Simulation summary

## CrGeSTe [R-3m]
PBEsol results
cell volume (hexagonal axes): 485.5 Å³
number of formula units Z: 6

## Cd2Si2PAs3 [C2]
vdW-DF3-opt2 results
unit cell volume: 377.5 Å³
number of formula units Z: 2
volume per atom: 23.59 Å³

## CsKNa<sub>2</sub>Li<sub>12</sub>Si<sub>4</sub>O<sub>16</sub> [I4/m]
r2SCAN results
unit cell volume: 769.7 Å³
number of formula units Z: 2

## SnWO5 [I4mm]
PBE results
volume of the unit cell (14 atoms): 267.7 Å³